NaPTeO5 in P-1, No. 2 by HSE06 hybrid DFT => electronic part of the relative permittivity (εel) 3.16, refractive index (RI) 1.78, birefringence 0.254, sub-gap reflectivity R 0.078, electronic polarisability 10.6 Å³ per formula unit
C8H13CuN5O7 in P-1 by HSE06 hybrid DFT => size of the largest magnetic moment inside any copper atomic sphere 0.77 Bohr magnetons
Cs2CrTe3O12 in R-3m by r2SCAN meta-GGA => total magnetic moment per atom 0.00 Bohr magnetons per atom
vanadium telluride (VTe3) in P21/c, No. 14 by HSE06 hybrid DFT => calculated smallest direct band-gap energy Eg,dir 0.90 eV
ordered Sb2Se2.25S0.75 in P-1, No. 2, S-site vacancy (V_S), 2i site at (0.18, 0.94, 0.12), under the growth conditions most favorable for the defect by r2SCAN+rVV10 with HSE06 band edges (remark: further charges may be stable) => midgap formation energy 0.92 eV
tantalum hafnium vanadium nitride (TaHfVN3) in P-6, No. 174 by SevenNet-0 (machine-learned potential) => lowest zone-center optical phonon frequency (negative if imaginary) 71.91 1/cm
Al3PAs2 in P3m1, No. 156 by DFT (PBEsol) => harmonic average of the effective mass of holes over crystal directions 0.338 m_e, Hill shear modulus 40.07 GPa, Hill-averaged Young's modulus 102.4 GPa, elastic stiffness constant C11 136.0 GPa, elastic stiffness constant C12 53.74 GPa
Cu7Ag intermetallic in Fm-3m, No. 225 by r2SCAN meta-GGA => plasma frequency ωp 8.7 eV, rms Fermi velocity √⟨v_F²⟩ 1.12 ×10⁶ m/s, logarithmic average phonon frequency ω_log 17 meV, Allen–Dynes root-mean-square phonon frequency ω2 19 meV, product λ⟨ω²⟩ of electron-phonon coupling strength and mean-square phonon energy 50 meV², phonon energy at which the cumulative electron-phonon coupling λ(ω) reaches half its total 17 meV
amorphous In0.62Sn0.24W0.14O1.83 by r2SCAN+rVV10 (remark: a learned potential made the glass) => dielectric constant (electronic part) 4.40, static dielectric constant 16.5
magnesium bismuth nitride (Mg6Bi2N) in Fm-3m, No. 225 by r2SCAN meta-GGA => formation enthalpy -0.36 eV atom⁻¹
CdSiP2 in I-42d, on the r2SCAN structure by HLE17 => calculated band-gap energy 2.25 eV; vs measured: band gap 2.1 eV (chalcopyrite, 300 K)
erbium zinc sulfide (Er2ZnS4) in Pnma, No. 62 by r2SCAN meta-GGA (remark: without LO-TO splitting) => highest-frequency Γ mode without LO–TO splitting 372 1/cm
ScTiAu4Ga2 intermetallic in P4/mmm, No. 123 by r2SCAN meta-GGA => optical absorption per unit volume of a small spherical particle in water between 400 and 700 nm 18 μm²/μm³, optical absorption per unit volume of a small spherical particle in water between 700 and 1350 nm 3.8 μm²/μm³
Co6ZnGa5 intermetallic in Cmmm, No. 65 by r2SCAN meta-GGA => fractional change in magnetic moment per fractional change in volume 4.10, bulk modulus of elasticity 164 GPa
calcium nickel copper antimonide (Ca2NiCu3Sb4) in P-4m2, No. 115 by r2SCAN meta-GGA => Ca 3d contribution to N(EF) in states per eV per Ca atom 0.22, Ni 3d contribution to N(EF) in states per eV per Ni atom 0.86, Cu 3d contribution to N(EF) in states per eV per Cu atom 0.11, Sb 5s contribution to N(EF) in states per eV per Sb atom 0.034, Sb 5p contribution to N(EF) in states per eV per Sb atom 0.43
Rb3Mn2Br8 in R-3m by r2SCAN+U+rVV10 => cell volume per atom 34.8 A^3/atom
magnesium indium titanium oxide (MgIn2TiO6) in R3, No. 146 by r2SCAN meta-GGA => mn* parallel to the (001) plane 0.41 m_e, electron effective mass me* along the c direction 0.84 m_e
lithium platinum gallium oxide (Li4PtGaO6) in C2, No. 5 by r2SCAN meta-GGA => elastic constant C46 -14.4 GPa
niobium rhodium germanide (NbRhGe) in Pnma, No. 62 by r2SCAN meta-GGA => formation enthalpy -0.67 eV atom⁻¹
ZrNb2Mn in Immm by DFT (PBEsol) => lowest zone-center optical phonon frequency (negative if imaginary) 130.0 1/cm
Y3Ag2Ga3 intermetallic in Cmcm, No. 63 by r2SCAN meta-GGA => ρ × λ (worst axis) 42.4 ×10⁻¹⁶ Ω m²
BaCuInF7 in C2/c by r2SCAN meta-GGA => average phonon frequency of the Ba atoms 95 1/cm, average phonon frequency of the Cu atoms 212 1/cm, average phonon frequency of the In atoms 177 1/cm, average phonon frequency of the F atoms 277 1/cm
Ba2CaSeO6 in Fm-3m, No. 225 by MACE-MPA-0 (machine-learned potential) => Hill shear modulus 60.12 GPa, Hill-averaged Young's modulus 149.4 GPa, elastic stiffness constant C11 180.1 GPa, elastic stiffness constant C12 55.25 GPa, elastic stiffness constant C44 58.64 GPa, VRH Poisson's ratio 0.243
ordered In0.2Ga0.6Al0.2As in R3m, No. 160 by PET-OMAD-S (machine-learned potential) => lowest zone-center optical phonon frequency (negative if imaginary) 35.65 1/cm, isotropic average of the lattice thermal conductivity tensor at 300 K 14.81 W/(m K), phonon thermal conductivity κph in the plane normal to c at 300 K 17.64 W/(m K), κph ∥ c at 300 K 9.150 W/(m K), isotropic average of the lattice thermal conductivity tensor at 300 K in the absence of isotopic disorder 14.93 W/(m K)